Simulation summary

Formula, Space group, Case, Functional, Computed Eg [eV]
Pb₇SnS₆Se₂, C2/m, "biaxial ε∥ = -1.5%, (100) plane", rSCAN, 0.24